{"formula": "Pd4Zn2InSn", "sg": "No. 123", "xc": "DFT-PBEsol", "unit-cell volume [Å³]": 124.6, "number of atoms in the cell": 8}
{"formula": "galena (lead sulfide)", "xc": "PW91", "cell volume [Å³]": 215.7, "number of formula units Z": 4, "volume per atom [Å³]": 26.97}